DFT results

Calculations on trigonal As₆B₂GaIn₃ in P3m1 with PBEsol yield a unit cell volume of 265.7 Å³, a number of formula units Z of 1 and a volume per atom of 22.14 Å³.
Calculations on Co2P2SeS in P21 with PET-OMat-S+D3(BJ) (machine-learned potential) yield a unit cell volume of 161.0 Å³, a number of atoms in the cell of 12 and a volume per atom of 13.42 Å³.
With r2SCAN-L, we obtain for trigonal NaRuS₂ in P3̄m1 a unit-cell volume of 70.81 Å³ and a number of atoms in the cell of 4.
Calculations on Ba2PbHfO6 in P4/mbm with HSE06 yield a unit cell volume (20 atoms) of 299.6 Å³.
With r2SCAN, we obtain for Ca3RhAu2 in Pnma a cell volume of 593.5 Å³, a number of formula units Z of 4 and a volume per atom of 24.73 Å³.
Calculations on NiAu3Zn in Cmcm with r2SCAN yield a cell volume (Z = 4) of 305.0 Å³ and a volume per atom of 15.25 Å³.
Calculations on Sc2W4Al3C3 in C2/c with r2SCAN yield a unit cell volume of 678.2 Å³ and a number of atoms in the cell of 48.
Calculations on hexagonal close-packed Ir with MACE-MPA-0 (machine-learned potential) yield a unit-cell volume (2 atoms) of 28.89 Å³.
With rigid-ion Morse (force field), we obtain for monoclinic ordered Ge₀.₂₅Sn₀.₇₅O₂ in P2/m a conventional cell volume of 135.5 Å³ and a number of atoms in the cell of 12.
With PBE+D3, we obtain for MgCuPI in P4/mmm a cell volume V (4 atoms) of 84.13 Å³.
With r2SCAN, we obtain for tetragonal Au₄BaO₄Sr in I4̄m2 a unit cell volume (20 atoms) of 367.5 Å³.
Calculations on rhombohedral Ba₃Cs₄Mg₁₀P₁₀ in R3̄m with LAK yield a unit cell volume (hexagonal axes) of 2326 Å³, a number of formula units Z of 3 and a volume per atom of 28.71 Å³.
With r2SCAN, we obtain for tetragonal O₂Zr a volume of the unit cell of 67.51 Å³ and a number of formula units Z of 2.
Calculations on zinc-blende AlAs in F-43m with GFN1-xTB (tight binding) yield a unit cell volume (Z = 4) of 173.7 Å³ and a volume per atom of 21.71 Å³.
Calculations on rhombohedral Se in R3̄m with r2SCAN+D3(BJ) yield a unit cell volume (hexagonal axes) of 155.0 Å³ and a number of atoms in the cell of 6.
With r2SCAN+rVV10, we obtain for BaRhSi in P4/nmm a unit-cell volume of 167.6 Å³ and a number of atoms in the cell of 6.
With PBE, we obtain for Li2YGa in Pmma a unit cell volume of 347.5 Å³ and a number of atoms in the cell of 16.
Calculations on cubic Au₃Ge in Fm3̄m with r2SCAN yield a cell volume V of 285.8 Å³ and a number of atoms in the cell of 16.
Calculations on cubic Fe₄ReTi in F4̄3m with vdW-DF2 yield a conventional cell volume (Z = 4) of 310.7 Å³ and a volume per atom of 12.94 Å³.
Calculations on CsZr4In2Ga2 in Cmmm with r2SCAN yield a cell volume of 461.5 Å³ and a number of formula units Z of 2.
With rVV10, we obtain for trigonal SSe₅Zr₃ in P3m1 a unit cell volume (9 atoms) of 229.9 Å³ and a volume per atom of 25.55 Å³.
With PBEsol, we obtain for cubic Ba₃OSi in Pm3̄m a unit cell volume (Z = 1) of 150.6 Å³.
With HSE06, we obtain for LiSc2Ti2N5 in P-1 a unit cell volume of 202.8 Å³ and a number of atoms in the cell of 20.
With r2SCAN+rVV10, we obtain for monoclinic InS₂Y in C2/m a cell volume of 1256 Å³, a number of atoms in the cell of 48 and a volume per atom of 26.17 Å³.
With SevenNet-0 (machine-learned potential), we obtain for Y2CN2O2 in P-3m1 a conventional cell volume of 99.92 Å³ and a number of atoms in the cell of 7.
With r2SCAN, we obtain for tetragonal Co₃LiS₄ in I4̄2m a unit cell volume (Z = 2) of 288.2 Å³.
Calculations on cubic AlNY₃ in Pm3̄m with LDA yield a cell volume of 102.4 Å³ and a number of atoms in the cell of 5.
With BEEF-vdW, we obtain for Hf4InPtN2 in P-6m2 a cell volume V (Z = 1) of 130.1 Å³.
Calculations on hcp Cd in P6₃/mmc with r2SCAN yield a conventional cell volume (2 atoms) of 43.54 Å³ and a volume per atom of 21.77 Å³.
Calculations on fluorite-type PtAl2 in Fm-3m with PET-OMAD-S (machine-learned potential) yield a volume of the unit cell of 204.9 Å³, a number of atoms in the cell of 12 and a volume per atom of 17.07 Å³.
With MACE-MPA-0 (machine-learned potential), we obtain for tetragonal Bi₂KRbSr₂ in P4mm a cell volume V of 274.9 Å³ and a number of formula units Z of 1.
Calculations on calcite-type SrCO3 in R-3c with LDA yield a unit cell volume (hexagonal axes) of 408.7 Å³ and a number of atoms in the cell of 30.